First-principles data

r2SCAN gives Li4BaCu3F12 [Im-3] an E_above_hull of 0.0 meV atom⁻¹, an atomisation energy per atom of 4.27 eV per atom and a density ρ of 4.54 g/cc.
r2SCAN+rVV10 gives Na2Cu2NpTe4 [P-1] an E_above_hull of 21 meV atom⁻¹, an atomisation energy per atom of 3.62 eV per atom, a density ρ of 6.27 g/cc and a formation enthalpy with spin-orbit coupling of -0.784 eV per atom.
r2SCAN predicts that BaSr6Ag2 [C2/m] has an E_above_hull of 51 meV atom⁻¹, an atomisation energy per atom of 2.15 eV per atom and a density ρ of 3.28 g/cc.
r2SCAN predicts that TlBa2PrCu2O7 [P4/mmm] (remark: 4f levels left out) has an E_above_hull of 0.0 meV atom⁻¹, a density ρ of 7.43 g/cc, a total magnetic moment without the 4f contribution of 0.00 μB per formula unit and a formation enthalpy with spin-orbit coupling of -2.004 eV per atom.
r2SCAN predicts that Li4TlSbO6 [C2, no. 5] has an E_above_hull of 22 meV atom⁻¹, an atomisation energy per atom of 4.08 eV per atom, a density ρ of 5.93 g/cc and a formation enthalpy with spin-orbit coupling of -1.742 eV per atom.
r2SCAN+U gives LiNi2TeO6 [R3, no. 146] an E_above_hull of 31 meV atom⁻¹, a density ρ of 5.64 g/cc and a formation enthalpy with spin-orbit coupling of -1.343 eV per atom.
r2SCAN predicts that AgBiS2 [I41/amd] has an E_above_hull of 41 meV atom⁻¹, an atomisation energy per atom of 3.04 eV per atom, a density ρ of 7.04 g/cc and a formation enthalpy with spin-orbit coupling of -0.203 eV per atom. Experiment gives AgBiS2 (phase not stated) a density of 7.02 g/cm³ (300 K, X-ray density) and a formation enthalpy of -118.6 kJ/mol, or -0.3073 eV/atom (298 K, EMF).
r2SCAN+U+rVV10 predicts that Mn5SnCl12 [C2/m, no. 12] has an E_above_hull of 27 meV atom⁻¹, a density ρ of 3.16 g/cc and a formation enthalpy with spin-orbit coupling of -1.524 eV per atom.
r2SCAN+rVV10 predicts that Cs2UHfS6 [R-3m, no. 166] has an E_above_hull of 12 meV atom⁻¹, an atomisation energy per atom of 4.89 eV per atom, a density ρ of 5.15 g/cc and a formation enthalpy with spin-orbit coupling of -1.638 eV per atom.
r2SCAN+rVV10 gives CsKBe2Cl6 [C2/c, no. 15] an E_above_hull of 66 meV atom⁻¹, an atomisation energy per atom of 3.69 eV per atom and a density ρ of 2.18 g/cc.
r2SCAN+rVV10 gives TaC10N2H10Cl4 [C2/m] an E_above_hull of 176 meV atom⁻¹, an atomisation energy per atom of 4.92 eV per atom, a density ρ of 2.46 g/cc and a formation enthalpy with spin-orbit coupling of -0.344 eV per atom.
r2SCAN predicts that bismuth scandate [Pnma, no. 62] has an E_above_hull of 25 meV atom⁻¹, an atomisation energy per atom of 5.51 eV per atom, a density ρ of 7.28 g/cc and a formation enthalpy with spin-orbit coupling of -2.459 eV per atom.
r2SCAN+rVV10 gives K6CoS4 [P63mc, no. 186] an E_above_hull of 0.0 meV atom⁻¹, an atomisation energy per atom of 3.26 eV per atom and a density ρ of 2.27 g/cc.
r2SCAN+U+rVV10 predicts that Cs2RbTiCl6 [C2/m] has an E_above_hull of 8 meV atom⁻¹ and a density ρ of 3.14 g/cc.
r2SCAN predicts that Na2PdC2 [P-3m1, no. 164] has an E_above_hull of 23 meV atom⁻¹, an atomisation energy per atom of 4.33 eV per atom and a density ρ of 3.27 g/cc.
r2SCAN+U+rVV10 predicts that MnH2P3O10·2H2O [P2/c] has an E_above_hull of 20 meV atom⁻¹ and a density ρ of 2.50 g/cc.
r2SCAN+rVV10 predicts that Rb2AgAsS4 [Fddd, no. 70] has an E_above_hull of 26 meV atom⁻¹, an atomisation energy per atom of 3.26 eV per atom and a density ρ of 3.48 g/cc.
r2SCAN gives Sr5Au2O8 [I4/mmm, no. 139] an E_above_hull of 0.0 meV atom⁻¹, an atomisation energy per atom of 4.77 eV per atom, a density ρ of 7.07 g/cc and a formation enthalpy with spin-orbit coupling of -2.213 eV per atom.
r2SCAN+rVV10 gives (O2)AuF6 [P-1, no. 2] an E_above_hull of 5 meV atom⁻¹, an atomisation energy per atom of 2.44 eV per atom, a density ρ of 5.03 g/cc and a formation enthalpy with spin-orbit coupling of -0.823 eV per atom.
r2SCAN+U predicts that SrMn3O6 [Cc, no. 9] has an E_above_hull of 77 meV atom⁻¹ and a density ρ of 4.74 g/cc.
r2SCAN predicts that Ca11AlP9 [Iba2, no. 45] has an E_above_hull of 0.0 meV atom⁻¹, an atomisation energy per atom of 4.04 eV per atom and a density ρ of 2.58 g/cc.
r2SCAN+rVV10 predicts that Na2UI6 [R-3, no. 148] has an E_above_hull of 0.0 meV atom⁻¹, an atomisation energy per atom of 3.15 eV per atom, a density ρ of 4.87 g/cc and a formation enthalpy with spin-orbit coupling of -1.251 eV per atom.
r2SCAN+U gives K3Cu2HgF9 [C2] an E_above_hull of 25 meV atom⁻¹, a density ρ of 4.65 g/cc and a formation enthalpy with spin-orbit coupling of -2.312 eV per atom.
r2SCAN+rVV10 predicts that C20H17NO2 [P1, no. 1] has an E_above_hull of 166 meV atom⁻¹, an atomisation energy per atom of 5.22 eV per atom and a density ρ of 1.42 g/cc.